Computed values

Q: What does SevenNet-0 (machine-learned potential) give for tetragonal NiCoSi4 (P4/mmm)?
A: The unit cell volume is 78.55 Å³ and the number of atoms in the cell is 6.

Task: estimate the MACE-MPA-0 (machine-learned potential) result for tetragonal diruthenium trisilicide.
Answer: unit cell volume 277.7 Å³ and number of atoms in the cell 20